We ran r²SCAN on NiZr6Cl15 (Im-3m) and found that its cell volume V is 1084 Å³, its number of atoms in the cell is 44 and its volume per atom is 24.63 Å³.
We ran GGA-PBEsol on ZnGd₃O (R3̄m) and found that its unit cell volume (hexagonal axes, 15 atoms) is 313.2 Å³.
We ran r²SCAN on Ca₆Mg₂CN (P4/mmm) and found that its unit cell volume (10 atoms) is 262.7 Å³.
When MgZr4InC2 (P-6m2) is calculated with HSEsol, the conventional cell volume is 146.2 Å³ and the number of formula units Z is 1.
When C15 HfNi₂ (Fd3̄m) is calculated with GGA-PBEsol, the volume of the conventional unit cell (24 atoms) is 319.9 Å³.
We ran r²SCAN on ordered Cd₀.₂₅Zn₀.₇₅Te (P4̄3m) and found that its unit cell volume is 241.3 Å³ and its number of atoms in the cell is 8.
When GeSi7 (I-43m) is calculated with r²SCAN, the unit cell volume is 1308 Å³ and the number of atoms in the cell is 64.
We ran Stillinger-Weber (force field) on Cd₄SSe₂Te (I4̄2m) and found that its volume of the unit cell is 454.3 Å³, its number of formula units Z is 2 and its volume per atom is 28.39 Å³.
We ran LAK on GeSi₅ (P3̄m1) and found that its volume of the conventional unit cell is 250.8 Å³ and its number of atoms in the cell is 12.
When NaAg₃TiTe₄ (P4̄3m) is calculated with GGA-PBEsol, the volume of the unit cell is 273.4 Å³ and the number of atoms in the cell is 9.
We ran GGA-PBEsol on NaHg₂GaS₄ (Ama2) and found that its volume of the unit cell is 773.8 Å³ and its number of formula units Z is 4.
We ran r2SCAN+U on NaMo₂O₂(PO₄)(P₂O₇) (P1̄) and found that its cell volume V (Z = 2) is 508.1 Å³.
We ran r²SCAN on V₂Pd (P4/nmm) and found that its unit-cell volume is 83.46 Å³, its number of formula units Z is 2 and its volume per atom is 13.91 Å³.
When CoZnGeO₄ (Pnma) is calculated with PBE+U, the volume of the unit cell (28 atoms) is 322.0 Å³.
We ran SevenNet-0 (machine-learned potential) on rocksalt MoN and found that its cell volume is 82.62 Å³ and its number of formula units Z is 4.
When Na₂Ba₃Po₂F₄ (I4/mmm) is calculated with r2SCAN+rVV10, the conventional cell volume (22 atoms) is 566.9 Å³ and the volume per atom is 25.77 Å³.
We ran GGA-PBEsol on Ba₂ZnPBi (Cmc2₁) and found that its cell volume V is 630.5 Å³ and its number of atoms in the cell is 20.
When Ti3Co3NiPtAl2 (Cm) is calculated with GGA-PBEsol, the volume of the unit cell (Z = 2) is 257.0 Å³ and the volume per atom is 12.85 Å³.
We ran r²SCAN on Ca10VO4(PO4)5F2 (Pm) and found that its unit cell volume (Z = 1) is 530.0 Å³ and its volume per atom is 12.62 Å³.
When DyMg₇ (Cmcm) is calculated with r²SCAN, the unit-cell volume (Z = 4) is 760.0 Å³.
When NbReS4 (P-6m2) is calculated with rev-vdW-DF2, the volume of the unit cell (Z = 1) is 109.9 Å³.
When InGa₄Sb₅ (R3m) is calculated with GGA-PBEsol, the volume of the conventional unit cell (hexagonal axes) is 893.0 Å³ and the number of formula units Z is 3.
When CmB6 (Pm-3m) is calculated with GGA-PBE, the volume of the unit cell is 69.65 Å³, the number of atoms in the cell is 7 and the volume per atom is 9.950 Å³.
When ScBr3 (Pm-3m) is calculated with GGA-PBEsol, the cell volume V is 142.8 Å³, the number of formula units Z is 1 and the volume per atom is 35.71 Å³.